DFT results

r2SCAN+rVV10 run on Td-niobium iridium tetratelluride in Pmn21 finished: density of states at the Fermi level with spin-orbit coupling = 0.18 per eV per atom
r2SCAN run on Ba3AuIn3Ge2 in P-62m finished: density of states at the Fermi level with spin-orbit coupling = 0.33 per eV per atom
r2SCAN run on monoclinic Ba8IrAu2 in C2/m finished: density of states at the Fermi level with spin-orbit coupling = 0.64 per eV per atom
r2SCAN run on tetragonal NiPdSb in P4/nmm finished: density of states at the Fermi level with spin-orbit coupling = 0.67 per eV per atom
r2SCAN run on monoclinic Li3U2ZrS6 in C2/m finished: density of states at the Fermi level with spin-orbit coupling = 0.32 per eV per atom
r2SCAN run on tetragonal Ba3PtO5 in P4/mbm finished: density of states at the Fermi level with spin-orbit coupling = 0.54 per eV per atom
r2SCAN+rVV10 run on rhombohedral In2BiTe in R-3m finished: density of states at the Fermi level with spin-orbit coupling = 0.34 per eV per atom
r2SCAN run on tetragonal HfFePd6 in P4/mmm finished: density of states at the Fermi level with spin-orbit coupling = 0.32 per eV per atom
r2SCAN run on Hf4PdC2 in Cmcm finished: density of states at the Fermi level with spin-orbit coupling = 0.42 per eV per atom
r2SCAN+rVV10 run on Hf3VTe8 in R-3m finished: density of states at the Fermi level with spin-orbit coupling = 0.39 per eV per atom
r2SCAN run on orthorhombic Hf6FeRu5 in Immm finished: density of states at the Fermi level with spin-orbit coupling = 0.21 per eV per atom, E_coh (SOC) = 6.68 eV atom⁻¹
r2SCAN run on Ta2Cr2C3 in C2/m finished: density of states at the Fermi level with spin-orbit coupling = 0.35 per eV per atom, E_coh (SOC) = 6.80 eV atom⁻¹
r2SCAN run on tetragonal CaPd5Au2 in I4/mmm finished: density of states at the Fermi level with spin-orbit coupling = 0.53 per eV per atom
r2SCAN run on monoclinic RhSnAs in P21/c finished: density of states at the Fermi level with spin-orbit coupling = 0.42 per eV per atom
r2SCAN run on tetragonal Hf2PdH2 in I4/mmm finished: density of states at the Fermi level with spin-orbit coupling = 0.71 per eV per atom
r2SCAN run on monoclinic Pb2AuNpO8 in C2/m finished: density of states at the Fermi level with spin-orbit coupling = 0.17 per eV per atom
r2SCAN+rVV10 run on ZnIn2Bi in P4/mmm finished: density of states at the Fermi level with spin-orbit coupling = 0.40 per eV per atom
r2SCAN run on Zr2Ir2Ga in Immm finished: density of states at the Fermi level with spin-orbit coupling = 0.72 per eV per atom
r2SCAN run on MgRh6Sb4 in P-6m2 finished: density of states at the Fermi level with spin-orbit coupling = 0.48 per eV per atom
r2SCAN run on tetragonal Nb2WCr in P4/mmm finished: density of states at the Fermi level with spin-orbit coupling = 0.73 per eV per atom, E_coh (SOC) = 5.84 eV atom⁻¹
r2SCAN run on tetragonal NbMn3Pt12 in P4/mmm finished: density of states at the Fermi level with spin-orbit coupling = 0.66 per eV per atom, E_coh (SOC) = 5.42 eV atom⁻¹
r2SCAN run on tetragonal Ca2PdPt4Ga3 in P-4m2 finished: density of states at the Fermi level with spin-orbit coupling = 0.44 per eV per atom
r2SCAN+rVV10 run on orthorhombic HgIn4Se3 in Pmn21 finished: density of states at the Fermi level with spin-orbit coupling = 0.009 per eV per atom
r2SCAN run on orthorhombic MnNi5Pt2 in Pbam finished: density of states at the Fermi level with spin-orbit coupling = 0.74 per eV per atom, E_coh (SOC) = 4.75 eV atom⁻¹
r2SCAN run on CaAg6Sn2 in P4/mmm finished: density of states at the Fermi level with spin-orbit coupling = 0.27 per eV per atom
r2SCAN run on monoclinic Mg6PdAu3 in P21/m finished: density of states at the Fermi level with spin-orbit coupling = 0.29 per eV per atom
r2SCAN+rVV10 run on monoclinic Ta2PdSe4S2 in C2/m finished: density of states at the Fermi level with spin-orbit coupling = 0.16 per eV per atom
r2SCAN run on orthorhombic La3Pd4Sn6 in Pnma finished: density of states at the Fermi level with spin-orbit coupling = 0.41 per eV per atom
r2SCAN run on tetragonal V5WCr4 in P4/mmm finished: density of states at the Fermi level with spin-orbit coupling = 0.90 per eV per atom, E_coh (SOC) = 4.45 eV atom⁻¹
r2SCAN run on RhPt4 in R-3m finished: density of states at the Fermi level with spin-orbit coupling = 1.28 per eV per atom, E_coh (SOC) = 5.17 eV atom⁻¹
r2SCAN run on Ni4IrPd in P4/mmm finished: density of states at the Fermi level with spin-orbit coupling = 1.41 per eV per atom
r2SCAN run on Y2IrSn4 in Amm2 finished: density of states at the Fermi level with spin-orbit coupling = 0.45 per eV per atom